First-principles data

## MgAg$_2$CaF$_6$ (P2$_1$/c, #14), valence-band holes
HSE06 + SOC results
remark: The holes are so heavy that they may hop rather than move in bands, which the calculation assumes
thermoelectric power (TEP) at 600 K with doping of 1e+18 per cubic centimetre: 874 μV K⁻¹
thermoelectric power (TEP) at 600 K with doping of 1e+19 per cubic centimetre: 675 μV K⁻¹
thermoelectric power (TEP) at 600 K with doping of 1e+20 per cubic centimetre: 477 μV K⁻¹
thermoelectric power (TEP) at 600 K with doping of 1e+21 per cubic centimetre: 279 μV K⁻¹

## monoclinic NaSbS2 (C2/c), Sb on S's site
r2SCAN with HSE06 band edges results
number of unpaired electrons per defect of charge +3: 0.00
number of unpaired electrons per defect of charge +1: 0.00
number of unpaired electrons per defect of charge 0: 1
number of unpaired electrons per defect of charge -1: 0.00

## Al$_3$WHf$_2$ (R$\bar{3}$m, #166), +1.5% [0001] uniaxial strain
PET-OMAD-S (machine-learned potential) results
lowest optical phonon frequency at Γ (imaginary shown as negative): 91.29 cm⁻¹

## LiAcS$_2$O$_8$ (P$\bar{3}$m1, #164)
DFT (r2SCAN) results
ab-plane effective electron mass: 0.58 m0
electron effective mass along [001]: 1.0 m0

## ZnCuHf(11$\bar{2}$0) (P$\bar{6}$m2, #187), 10.7 Å slab
TASK results
work function φ: 4.18 eV

## SiSn (Cm, #8), under an applied pressure of 3 GPa
GFN1-xTB (tight binding) results
remark: without LO-TO splitting
highest-frequency Γ mode without LO–TO splitting: 511 cm⁻¹

## CdK$_2$Br$_2$Cl$_2$ (Ama2, #40)
HSE06 with spin-orbit coupling results
HSE06 single-axis weight of the spin polarisation at the bottom of the conduction band: 57 %
spin splitting at the bottom of the conduction band with the HSE06 hybrid functional: 0.000 meV
bandgap calculated using HSE06 with SOC: 4.83 eV
spin splitting at the top of the valence band with the HSE06 hybrid functional: 0.000 meV
HSE06 k-linear spin-splitting coefficient at the VBM: 0.01 eV Å
HSE06 k-linear spin-splitting coefficient at the CBM: 0.05 eV Å

## ZnBaSe$_2$ (P4$_2$/m, #84)
r2SCAN+rVV10 results
pressure derivative of the band gap: 0.3 meV/GPa
calculated slope of E$_g$ versus the natural logarithm of volume: -0.01 eV
bulk modulus under hydrostatic loading: 26.6 GPa

## AgPd$_2$Mg$_7$ (P3m1, #156)
DFT (r2SCAN) results
real permittivity ε′ at 633 nm: -16
imaginary permittivity ε″ at 633 nm: 5.5

## AlN, point defect V$_{Al}$
r2SCAN with HSE06 band edges results
no-phonon line energy for electron trapping by the defect in charge state -2: 2.41 eV
average phonon energy ⟨ħω⟩ for electron trapping at a defect of charge -2: 79 meV
peak photon energy emitted if electron capture by the -2 charge state is radiative: 1.75 eV

## CdAg$_2$GeS$_4$ (I$\bar{4}$2m, #121)
HSE06 + SOC results
undoped a-axis Seebeck coefficient at 900 K: -649 μV K⁻¹
S$_c$ (undoped, 900 K): -684 μV K⁻¹

## Li$_2$NaSbBr$_6$ (R3, #146)
r2SCAN+rVV10 shifted to the HSE06 gap results
energy at which direct absorption first reaches 1 per micrometre: 3.86 eV
calculated absorption threshold measured from the band-gap energy: 0.12 eV
energy at which direct absorption first reaches 10 per micrometre: 3.89 eV
coefficient of direct absorption for 589 nm light: 0.00 per μm
limiting efficiency of a 0.5-micrometre-thick solar cell based on the direct absorption spectrum: 0.1 %

## Y4C7 (P21/c)
DFT (r2SCAN) results
first-neighbor distance r(C–C): 1.30 Å
distance between the nearest yttrium and carbon atoms: 2.40 Å

## CuAg$_5$F$_8$ (Cm, #8)
r2SCAN+U results
volume: 13.7 Å³ per atom

## SiC (Amm2, #38)
DFT-PBEsol results
lowest optical phonon frequency at Γ (imaginary shown as negative): 109.0 cm⁻¹

## Rh$_5$CoTa$_4$ (P$\bar{1}$, #2)
DFT (r2SCAN) results
electronic DOS at the Fermi energy: 0.75 per eV per atom